First-principles data

crystal	symmetry	case	functional	result
Cu3Y3Sb4	I-43d	vanadium substitutional on Cu, growth conditions giving the lowest defect formation energy	r2SCAN with HSE06 band edges	formation energy at the VBM for charge state 0 2.39 eV; formation energy at the VBM for charge state -1 2.58 eV; formation energy at the VBM for charge state -2 3.72 eV
ZnMg2P2	P3m1	C substitutional on P (CP), 1c site (2/3, 1/3, 0.13), most favorable growth conditions for the defect	r2SCAN with HSE06 band edges	formation energy at the VBM for charge state 0 2.79 eV; formation energy at the VBM for charge state -1 2.81 eV